First-principles data

Ca2SnSe4 [Pbam], (010) surface, 17.5 Å film / r²SCAN+SOC (remark: doubtful: it includes the strain energy of another functional's geometry) / surface energy: 0.63 J/m²
magnesium zinc sulfide MgZn₃S₄ [I4̄2m, #121], Zn on the S site (Zn_S) / r²SCAN with HSE06 band edges / emission width at 300 K (hole capture at charge +1): 0.48 eV
Ca-Mg-Pd compound Ca₈Mg₂Pd [C2/m, #12] / DFT-r2SCAN / elastic constant (C11): 32.7 GPa / elastic constant (C12): 15.5 GPa / elastic constant (C13): 19.5 GPa / elastic constant (C22): 39.8 GPa / elastic constant (C23): 12.2 GPa / elastic constant (C33): 42.0 GPa
GaSb(110) [F4̄3m]/MgSc₂S₄(110) [Fd3̄m] junction / r²SCAN+rVV10 with HSE06 band edges / valence offset (film less substrate): 1.74 eV / conduction offset (film less substrate): -0.251 eV
C₁₂H₁₀Cl₃N₂Sb [P1̄, #2] / r²SCAN+rVV10 / elastic constant (C11): 60.3 GPa / elastic constant (C12): 37.4 GPa / elastic constant (C13): 4.3 GPa / elastic constant (C22): 36.2 GPa / elastic constant (C23): 6.1 GPa / elastic constant (C33): 16.4 GPa
Hf-Ru-Al compound Hf₂Ru₃Al [P4/mmm, #123] / DFT-r2SCAN / states at the Fermi level per eV per atom of its element (Hf 5d): 0.27 / states at the Fermi level per eV per atom of its element (Ru 4d): 0.28 / states at the Fermi level per eV per atom of its element (Al 3p): 0.21
titanium manganese cobalt silicide TiMn₂Co₆Si₃ [Immm, #71] / DFT-r2SCAN / volume: 11.2 Å³ per atom
Au4GaAl [P21/c] / DFT-r2SCAN / electrons per atom (filled shells, Au 5d): 9.7 / band centre from the Fermi level (filled shells, Au 5d): -4.89 eV / electrons per atom (filled shells, Ga 4s): 1.4 / band centre from the Fermi level (filled shells, Ga 4s): -6.72 eV / electrons per atom (filled shells, Ga 4p): 2.4 / band centre from the Fermi level (filled shells, Ga 4p): -4.13 eV
strontium neodymium oxide Sr₃NdO₄ [P2/c, #13] / r²SCAN+rVV10 / least plasma energy over polarisations: 3.29 eV / ratio of the second-greatest to the greatest of the three principal plasma energies: 0.96 / share of sunlight that a flat surface absorbs: 50 % / transmittance of daylight through a film 10 nm thick: 95 % / plasmonic quality −ε1/ε2 at 633 nm: 0.72 / reflectance at 633 nm: 39 %
mercury palladium platinum oxide HgPd₂PtO₆ [Cmmm, #65] / DFT-r2SCAN / calculated band gap: 0.00 eV
Sr-Ni-Sn compound Sr₂Ni₃Sn₅ [Ibam, #72] / DFT-r2SCAN / field gradient Vzz (Sr): 1.42 ×10²¹ V/m² / field gradient's asymmetry (Sr): 0.26 / quadrupole coupling size (Sr): 10.5 MHz / highest NQR line (Sr): 1.74 MHz
Au-In-Bi compound Au₂InBi [P4/mmm, #123], [100] axis strained uniaxially by -0.75% / HSEsol (remark: doubtful: the k-mesh, or the interpolation on it, may be too coarse) / volume: 23.7 Å³ per atom